Simulation summary

According to DFT (r2SCAN), La$_3$Ag$_2$Ga$_7$ (R-3m, no. 166) has an E_above_hull of 108 meV per atom, a cohesive energy (E$_{coh}$) of 3.66 eV atom⁻¹, a density of states at the Fermi level of 0.35 per eV per atom, a bare electronic specific heat coefficient γ of 10.0 mJ/(mol K²) and a crystallographic density D$_x$ of 7.50 g cm⁻³. According to DFT (r2SCAN), Nb$_2$VIr$_9$ (P4/mmm, no. 123) has an E_above_hull of 20 meV per atom, a cohesive energy (E$_{coh}$) of 7.43 eV atom⁻¹, a density of states at the Fermi level of 0.34 per eV per atom, a bare electronic specific heat coefficient γ of 9.7 mJ/(mol K²), a crystallographic density D$_x$ of 18.78 g cm⁻³ and an energy of formation including the spin-orbit interaction of -0.619 eV atom⁻¹. According to DFT (r2SCAN), Ti$_3$In$_3$Al$_2$ (P-62m, no. 189) has an E_above_hull of 79 meV per atom, a cohesive energy (E$_{coh}$) of 3.82 eV atom⁻¹, a density of states at the Fermi level of 0.63 per eV per atom, a bare electronic specific heat coefficient γ of 11.84 mJ/(mol K²) and a crystallographic density D$_x$ of 6.06 g cm⁻³. According to DFT (r2SCAN), HfZrTiAg (P4mm, no. 99) has an E_above_hull of 40 meV per atom, a cohesive energy (E$_{coh}$) of 4.94 eV atom⁻¹, a density of states at the Fermi level of 0.72 per eV per atom, a bare electronic specific heat coefficient γ of 6.80 mJ/(mol K²), a crystallographic density D$_x$ of 8.92 g cm⁻³ and an energy of formation including the spin-orbit interaction of -0.038 eV atom⁻¹. According to DFT (r2SCAN), Ba3Sr2Au2 (C2/m) has an E_above_hull of 12 meV per atom, a cohesive energy (E$_{coh}$) of 2.85 eV atom⁻¹, a density of states at the Fermi level of 0.72 per eV per atom, a bare electronic specific heat coefficient γ of 11.83 mJ/(mol K²), a crystallographic density D$_x$ of 5.29 g cm⁻³ and an energy of formation including the spin-orbit interaction of -0.491 eV atom⁻¹. According to DFT (r2SCAN), HfTi2AuC (P4/mmm) has an E_above_hull of 33 meV per atom, a cohesive energy (E$_{coh}$) of 6.06 eV atom⁻¹, a density of states at the Fermi level of 0.37 per eV per atom, a bare electronic specific heat coefficient γ of 4.30 mJ/(mol K²), a crystallographic density D$_x$ of 10.36 g cm⁻³ and an energy of formation including the spin-orbit interaction of -0.726 eV atom⁻¹. According to DFT (r2SCAN), Ti$_2$PdC (Cmcm, no. 63) has an E_above_hull of 45 meV per atom, a cohesive energy (E$_{coh}$) of 6.03 eV atom⁻¹, a density of states at the Fermi level of 0.71 per eV per atom, a bare electronic specific heat coefficient γ of 6.64 mJ/(mol K²) and a crystallographic density D$_x$ of 6.79 g cm⁻³. According to DFT (r2SCAN), Ca$_2$Mn$_2$C$_2$N (C2/m, no. 12) has an E_above_hull of 63 meV per atom, a cohesive energy (E$_{coh}$) of 4.79 eV atom⁻¹, a density of states at the Fermi level of 0.22 per eV per atom, a bare electronic specific heat coefficient γ of 3.71 mJ/(mol K²) and a crystallographic density D$_x$ of 4.17 g cm⁻³. At the DFT (r2SCAN) level, SrPt$_2$In$_5$ (Immm, no. 71) shows an E_above_hull of 24 meV per atom, a cohesive energy (E$_{coh}$) of 3.78 eV atom⁻¹, a density of states at the Fermi level of 0.27 per eV per atom, a bare electronic specific heat coefficient γ of 5.12 mJ/(mol K²), a crystallographic density D$_x$ of 9.25 g cm⁻³ and an energy of formation including the spin-orbit interaction of -0.620 eV atom⁻¹. At the DFT (r2SCAN) level, Ti2S3 (R-3c) shows an E_above_hull of 64 meV per atom, a cohesive energy (E$_{coh}$) of 5.22 eV atom⁻¹, a density of states at the Fermi level of 0.61 per eV per atom, a bare electronic specific heat coefficient γ of 7.15 mJ/(mol K²) and a crystallographic density D$_x$ of 3.57 g cm⁻³. Experimentally, Ti2S3 (phase not stated) has a density of 3.584 g/cm³. According to DFT (r2SCAN), SrAl$_2$Sn$_2$ (P-3m1, no. 164) has an E_above_hull of 45 meV per atom, a cohesive energy (E$_{coh}$) of 3.42 eV atom⁻¹, a density of states at the Fermi level of 0.13 per eV per atom, a bare electronic specific heat coefficient γ of 1.55 mJ/(mol K²), a crystallographic density D$_x$ of 4.48 g cm⁻³ and an energy of formation including the spin-orbit interaction of -0.319 eV atom⁻¹. At the DFT (r2SCAN) level, Mg$_8$Ir$_2$Pt (Immm, no. 71) shows an E_above_hull of 29 meV per atom, a cohesive energy (E$_{coh}$) of 3.48 eV atom⁻¹, a density of states at the Fermi level of 0.37 per eV per atom, a bare electronic specific heat coefficient γ of 9.6 mJ/(mol K²), a crystallographic density D$_x$ of 6.64 g cm⁻³ and an energy of formation including the spin-orbit interaction of -0.408 eV atom⁻¹. At the r2SCAN+rVV10 level, Y8SiBi3Te4 (R-3m) shows an E_above_hull of 19 meV per atom, a cohesive energy (E$_{coh}$) of 4.94 eV atom⁻¹, a density of states at the Fermi level of 0.39 per eV per atom, a bare electronic specific heat coefficient γ of 14.6 mJ/(mol K²), a crystallographic density D$_x$ of 6.62 g cm⁻³ and an energy of formation including the spin-orbit interaction of -1.353 eV atom⁻¹. According to DFT (r2SCAN), La$_3$CoGa$_3$Si$_2$ (P-62m, no. 189) has an E_above_hull of 182 meV per atom, a cohesive energy (E$_{coh}$) of 4.41 eV atom⁻¹, a density of states at the Fermi level of 0.28 per eV per atom, a bare electronic specific heat coefficient γ of 6.03 mJ/(mol K²) and a crystallographic density D$_x$ of 6.32 g cm⁻³. According to DFT (r2SCAN), HfTi2Ni2Pd2As4 (Pm) has an E_above_hull of 42 meV per atom, a cohesive energy (E$_{coh}$) of 4.82 eV atom⁻¹, a density of states at the Fermi level of 0.16 per eV per atom, a bare electronic specific heat coefficient γ of 4.1 mJ/(mol K²), a crystallographic density D$_x$ of 8.53 g cm⁻³ and an energy of formation including the spin-orbit interaction of -0.749 eV atom⁻¹. According to DFT (r2SCAN), Ti$_4$Rh$_2$In$_5$ (P2/m, no. 10) has an E_above_hull of 27 meV per atom, a cohesive energy (E$_{coh}$) of 4.23 eV atom⁻¹, a density of states at the Fermi level of 0.38 per eV per atom, a bare electronic specific heat coefficient γ of 9.8 mJ/(mol K²) and a crystallographic density D$_x$ of 7.83 g cm⁻³. At the DFT (r2SCAN) level, ScHf$_2$Zr$_3$ (P-62m, no. 189) shows an E_above_hull of 22 meV per atom, a cohesive energy (E$_{coh}$) of 5.64 eV atom⁻¹, a density of states at the Fermi level of 0.68 per eV per atom, a bare electronic specific heat coefficient γ of 9.66 mJ/(mol K²), a crystallographic density D$_x$ of 8.07 g cm⁻³ and an energy of formation including the spin-orbit interaction of -0.004 eV atom⁻¹. According to DFT (r2SCAN), CsLiCuP (R3m, no. 160) has an E_above_hull of 64 meV per atom, a cohesive energy (E$_{coh}$) of 2.84 eV atom⁻¹, a density of states at the Fermi level of 0.05 per eV per atom, a bare electronic specific heat coefficient γ of 0.48 mJ/(mol K²) and a crystallographic density D$_x$ of 4.16 g cm⁻³. At the DFT (r2SCAN) level, Y$_3$Pt$_3$Si$_2$ (Pnma, no. 62) shows an E_above_hull of 29 meV per atom, a cohesive energy (E$_{coh}$) of 6.12 eV atom⁻¹, a density of states at the Fermi level of 0.43 per eV per atom, a bare electronic specific heat coefficient γ of 8.08 mJ/(mol K²), a crystallographic density D$_x$ of 9.53 g cm⁻³ and an energy of formation including the spin-orbit interaction of -1.268 eV atom⁻¹. At the DFT (r2SCAN) level, ScNiPd (C2/m) shows an E_above_hull of 102 meV per atom, a cohesive energy (E$_{coh}$) of 4.86 eV atom⁻¹, a density of states at the Fermi level of 0.40 per eV per atom, a bare electronic specific heat coefficient γ of 2.85 mJ/(mol K²) and a crystallographic density D$_x$ of 7.78 g cm⁻³. At the DFT (r2SCAN) level, MnRh$_4$CuGa$_2$ (P4/mmm, no. 123) shows an E_above_hull of 0.0 meV per atom, a cohesive energy (E$_{coh}$) of 4.87 eV atom⁻¹, a density of states at the Fermi level of 0.55 per eV per atom, a bare electronic specific heat coefficient γ of 10.40 mJ/(mol K²) and a crystallographic density D$_x$ of 10.42 g cm⁻³. At the DFT (r2SCAN) level, MgCo2B2 (I4/mmm) shows an E_above_hull of 13 meV per atom, a cohesive energy (E$_{coh}$) of 4.94 eV atom⁻¹, a density of states at the Fermi level of 0.21 per eV per atom, a bare electronic specific heat coefficient γ of 2.50 mJ/(mol K²) and a crystallographic density D$_x$ of 5.65 g cm⁻³. At the DFT (r2SCAN) level, MoCo$_2$Pt (I-4m2, no. 119) shows an E_above_hull of 116 meV per atom, a cohesive energy (E$_{coh}$) of 5.25 eV atom⁻¹, a density of states at the Fermi level of 0.52 per eV per atom, a bare electronic specific heat coefficient γ of 4.88 mJ/(mol K²), a crystallographic density D$_x$ of 13.01 g cm⁻³ and an energy of formation including the spin-orbit interaction of -0.058 eV atom⁻¹. According to DFT (r2SCAN), La$_6$CoIrAu$_2$ (P2$_1$/c, no. 14) has an E_above_hull of 65 meV per atom, a cohesive energy (E$_{coh}$) of 4.77 eV atom⁻¹, a density of states at the Fermi level of 0.99 per eV per atom, a bare electronic specific heat coefficient γ of 23.3 mJ/(mol K²), a crystallographic density D$_x$ of 8.19 g cm⁻³ and an energy of formation including the spin-orbit interaction of -0.550 eV atom⁻¹.